With r2SCAN, we obtain for Mn3PdPt4 (Cmmm) a resistivity times mean free path along worst axis of 18.0 ×10⁻¹⁶ Ω m² and a spin polarisation of current of 32 %.
Calculations on triclinic Sc-Pd-Au compound ScPd$_7$Au$_4$ (P$\bar{1}$, no. 2) with r2SCAN yield a resistivity times mean free path along worst axis of 22.3 ×10⁻¹⁶ Ω m².
With r2SCAN, we obtain for Mg6PtCu2 (Immm) a resistivity times mean free path along worst axis of 16.5 ×10⁻¹⁶ Ω m².
Calculations on rhombohedral Ba-Ir-Pt-Au compound Ba$_6$IrPt$_2$Au (R3, no. 146) with r2SCAN yield a resistivity times mean free path along worst axis of 50.4 ×10⁻¹⁶ Ω m² and a spin polarisation of current of -19 %.
Calculations on tetragonal Ba-Co-Ga compound Ba$_3$Co$_4$Ga$_4$ (I$\bar{4}$2m, no. 121) with r2SCAN yield a resistivity times mean free path along worst axis of 67.2 ×10⁻¹⁶ Ω m².
Calculations on monoclinic Ba-Mg-Sn compound Ba$_3$Mg$_7$Sn$_4$ (C2/m, no. 12) with r2SCAN yield a resistivity times mean free path along worst axis of 75.4 ×10⁻¹⁶ Ω m².
With r2SCAN, we obtain for monoclinic La-Ni-Sn compound La$_4$Ni$_2$Sn$_5$ (C2/m, no. 12) a resistivity times mean free path along worst axis of 66.1 ×10⁻¹⁶ Ω m².
With r2SCAN, we obtain for orthorhombic Ca-Mg-Cu compound CaMgCu (Cmcm, no. 63) a resistivity times mean free path along worst axis of 15.8 ×10⁻¹⁶ Ω m².
Calculations on tetragonal GdTc$_2$P$_2$ (gadolinium technetium phosphide) (I4/mmm, no. 139) with r2SCAN yield a resistivity times mean free path along worst axis of 14.5 ×10⁻¹⁶ Ω m² and a spin polarisation of current of 13 %.
With r2SCAN, we obtain for orthorhombic Sc-Zr-Ni compound Sc$_5$ZrNi$_6$ (Cmmm, no. 65) a resistivity times mean free path along worst axis of 9.42 ×10⁻¹⁶ Ω m².
With r2SCAN, we obtain for C40 niobium disilicide (P6$_4$22, no. 181) a resistivity times mean free path along worst axis of 20.4 ×10⁻¹⁶ Ω m².
With r2SCAN, we obtain for tetragonal Lu-Ni-Rh compound Lu$_3$NiRh$_2$ (P4/mmm, no. 123) a resistivity times mean free path along worst axis of 16.1 ×10⁻¹⁶ Ω m².
Calculations on rhombohedral Sc-Mg-Cu-Ga compound Sc$_4$MgCuGa$_2$ (R$\bar{3}$m, no. 166) with r2SCAN yield a resistivity times mean free path along worst axis of 20.5 ×10⁻¹⁶ Ω m².
With r2SCAN, we obtain for orthorhombic RhPt$_6$Ge (rhodium platinum germanide) (Fmmm, no. 69) a resistivity times mean free path along worst axis of 13.6 ×10⁻¹⁶ Ω m².
Calculations on LaAl12 (I4/mmm) with r2SCAN yield a resistivity times mean free path along worst axis of 10.8 ×10⁻¹⁶ Ω m².
Calculations on orthorhombic La-Rh compound La$_3$Rh (Pnma, no. 62) with r2SCAN yield a resistivity times mean free path along worst axis of 31.3 ×10⁻¹⁶ Ω m² and a spin polarisation of current of 10 %.
With r2SCAN, we obtain for PuRh2Si2 (I4/mmm) a resistivity times mean free path along worst axis of 37.4 ×10⁻¹⁶ Ω m².
With r2SCAN, we obtain for monoclinic Cu-Au-Zn compound Cu$_3$Au$_2$Zn$_4$ (C2/m, no. 12) a resistivity times mean free path along worst axis of 9.51 ×10⁻¹⁶ Ω m².
With r2SCAN, we obtain for orthorhombic Rh-Zn-In compound Rh$_6$Zn$_5$In (Immm, no. 71) a resistivity times mean free path along worst axis of 9.99 ×10⁻¹⁶ Ω m².
Calculations on hexagonal Y-Ir-Pd-Al compound Y$_3$Ir$_2$PdAl$_3$ (P$\bar{6}$2m, no. 189) with r2SCAN yield a resistivity times mean free path along worst axis of 33.3 ×10⁻¹⁶ Ω m².
With r2SCAN, we obtain for orthorhombic Y$_6$Co$_2$Te (yttrium cobalt telluride) (Immm, no. 71) a resistivity times mean free path along worst axis of 66.4 ×10⁻¹⁶ Ω m² and a spin polarisation of current of 36 %.
Calculations on tetragonal La-Ni-Ga compound LaNi$_2$Ga$_2$ (I4/mmm, no. 139) with r2SCAN yield a resistivity times mean free path along worst axis of 9.81 ×10⁻¹⁶ Ω m².
With r2SCAN, we obtain for Zn3Al5 (P-1) a resistivity times mean free path along worst axis of 12.4 ×10⁻¹⁶ Ω m².
Calculations on Co2Rh2IrPt2 (C2/m) with r2SCAN yield a resistivity times mean free path along worst axis of 11.5 ×10⁻¹⁶ Ω m² and a spin polarisation of current of -23 %.
Calculations on monoclinic Tc$_2$Ce$_2$Ge$_2$C (C2/m, no. 12) with r2SCAN yield a resistivity times mean free path along worst axis of 55.4 ×10⁻¹⁶ Ω m².
With r2SCAN, we obtain for Sc3MnC3 (Cmcm) a resistivity times mean free path along worst axis of 36.0 ×10⁻¹⁶ Ω m².
With r2SCAN, we obtain for tetragonal Pd-Pt-Au-Sn compound PdPtAuSn (I$\bar{4}$m2, no. 119) a resistivity times mean free path along worst axis of 11.5 ×10⁻¹⁶ Ω m².
Calculations on tetragonal V-Ni-Sn compound VNi$_{12}$Sn$_3$ (P4/mmm, no. 123) with r2SCAN yield a resistivity times mean free path along worst axis of 72.7 ×10⁻¹⁶ Ω m².
With r²SCAN+rVV10, we obtain for tetragonal Ba$_2$PdAu$_3$Sb$_4$ (barium palladium gold antimonide) (P$\bar{4}$m2, no. 115) a resistivity times mean free path along worst axis of 42.9 ×10⁻¹⁶ Ω m².
With r2SCAN, we obtain for orthorhombic Fe-Ni-Zn compound FeNi$_{14}$Zn (Amm2, no. 38) a resistivity times mean free path along worst axis of 11.8 ×10⁻¹⁶ Ω m² and a spin polarisation of current of 71 %.
Calculations on hexagonal Ni$_6$Zn$_2$Ge (nickel zinc germanide) (P$\bar{6}$2m, no. 189) with r2SCAN yield a resistivity times mean free path along worst axis of 11.2 ×10⁻¹⁶ Ω m².
Calculations on monoclinic Zr-Au-Zn compound Zr$_3$Au$_2$Zn$_4$ (C2/m, no. 12) with r2SCAN yield a resistivity times mean free path along worst axis of 20.8 ×10⁻¹⁶ Ω m² and a spin polarisation of current of 5 %.